rhombohedral CrCsTe2 (R3m) by AK13 → largest spin moment on one atom 3.495 μB, magnetocrystalline anisotropy (positive for an easy axis) -0.106 meV/atom, magnetocrystalline anisotropy per volume (positive for an easy axis) -0.545 MJ/m³, orbital moment of the most magnetic element 0.021 μB